When Hf4NiPt3 (Pm) is calculated with DFT (r2SCAN), the minimum Hf–Ni interatomic distance is 2.67 Å and the minimum Hf–Pt interatomic distance is 2.70 Å. We ran DFT (r2SCAN) on Yb4Zr3O12 (P1) and found that its minimum Zr–O interatomic distance is 2.06 Å and its minimum Yb–O interatomic distance is 2.17 Å. When Ti5Co4Ni (P4/mmm) is calculated with DFT (r2SCAN), the minimum Ti–Co interatomic distance is 2.58 Å and the minimum Ti–Ni interatomic distance is 2.60 Å. When ordered Hf0.5Zr1.5C (P-3m1) is calculated with DFT (r2SCAN), the minimum Hf–C interatomic distance is 2.27 Å and the minimum Zr–C interatomic distance is 2.30 Å. We ran DFT (r2SCAN) on HfZrO4 (Cmmm) and found that its minimum Hf–O interatomic distance is 2.09 Å and its minimum Zr–O interatomic distance is 2.10 Å. We ran DFT (r2SCAN) on Ti10NiSb5 (I422) and found that its minimum Ni–Sb interatomic distance is 2.60 Å, its shortest Ti–Ti bond length is 2.60 Å, its minimum Ti–Ni interatomic distance is 2.73 Å and its minimum Ti–Sb interatomic distance is 2.75 Å. We ran DFT (r2SCAN) on Hg4OF6 (P63mc) and found that its minimum Hg–O interatomic distance is 2.11 Å and its minimum Hg–F interatomic distance is 2.26 Å. We ran r2SCAN+rVV10 on Y4P2Se (R-3m) and found that its minimum Y–P interatomic distance is 2.76 Å and its minimum Y–Se interatomic distance is 2.93 Å. We ran DFT (r2SCAN) on bcc lanthanum and found that its shortest La–La bond length is 3.68 Å. We ran DFT (r2SCAN) on CaFeIrC2 (Cm) and found that its minimum Fe–C interatomic distance is 1.88 Å, its minimum Ir–C interatomic distance is 2.00 Å and its minimum Ca–C interatomic distance is 2.74 Å. We ran r2SCAN+rVV10 on Y2AtBr2 (C2/m) and found that its minimum Y–Br interatomic distance is 2.87 Å and its minimum Y–At interatomic distance is 3.18 Å. We ran r2SCAN+rVV10 on Na2LaPaSe4 (P2/m) and found that its minimum Pa–Se interatomic distance is 2.93 Å, its minimum Na–Se interatomic distance is 2.99 Å and its minimum La–Se interatomic distance is 3.00 Å.